Simulation summary

## inverse Heusler CoFe2Si (F-43m)
DFT (r2SCAN) results
mean linear thermal expansion at 300 K in the full quasi-harmonic approximation by r2SCAN: 11.6 10⁻⁶/K
share of the positive part of the expansion at 300 K that modes with a negative Grüneisen parameter cancel, by r2SCAN: 0.0 %

## tetragonal ZrPbF8 (P422)
DFT (r2SCAN) results
density: 6.59 g/cm³
energy above competing phases: 74 meV/atom
cohesive energy: 4.53 eV/atom

## hexagonal Hf4Ge2Te3 (P63/mmc)
r2SCAN+rVV10 results
volume: 24.0 Å³/atom

## trigonal ZnPbS2 (P3m1)
DFT-LDA results
lowest optical phonon at the zone centre (negative if imaginary): 22.91 cm⁻¹

## tetragonal ordered InP0.5As0.5 (P-4m2)
PET-OMAD-S (machine-learned potential) results
bulk modulus: 59 GPa

## tetragonal ThSr2F8 (I4/mmm)
PBE0 results
computed least direct gap: 9.80 eV
density: 4.75 g/cm³
energy above competing phases: 30 meV/atom

## Zn2STe (R3m), +0.75% biaxial strain in the (0001) plane
MACE-MPA-0+D3(BJ) (machine-learned potential) results
volume: 23.9 Å³/atom

## Ruddlesden-Popper Ba2SnO4 (I4/mmm), +0.8% uniaxial strain along [001]
HSE06@PBE results
computed band gap: 4.37 eV

## orthorhombic Zr3AuN2 (Cmcm)
DFT (r2SCAN) results
net moment: 0.00 μB/atom

## monoclinic MoSnS4 (Cm), free-standing 2D crystal, 2 monolayers
DFT-LDA results
cleavage energy: 0.43 J/m2

## trigonal Ga2NP (P3m1)
DFT (PBEsol) results
volume: 15.5 Å³/atom

## CoMnSe2 (Pna21)
DFT (r2SCAN) results
largest atomic moment: 4.22 μB
magnetisation: 0.25 T
lead of parallel spins over the best other order: -177 meV per magnetic atom